[r2SCAN+rVV10] Fm-3m TiN(100) on R-3c LaAlO3(11-20) (remark: this method failed a lab check: work of separation): work of separation = 1.30 J/m2
[hybrid DFT (HSE06)] Ta4VC2N3 [P3m1]: computed band-gap energy = 0.00 eV